Formula; Symmetry; measured; Method; Result
Na3VO4; Pmn21; Na3VO4 (cubic): density = 2.722 g/cm³; DFT (r2SCAN); "ρ 2.60 g/cm³; formation energy ΔE_cp relative to the most competing phases -82 meV per atom; cohesion energy 4.75 eV per atom"
Al(Nb) alloy at 700 K; -; -; DFT (r2SCAN); excess volume per solute atom 2.50 Å3
Ta3Nb2W; P21/m, no. 11; -; DFT (r2SCAN); E_form -0.02 eV per atom
CsCo2S2; I4/mmm, no. 139; -; DFT (r2SCAN); magnetization M 0.44 μ_B/atom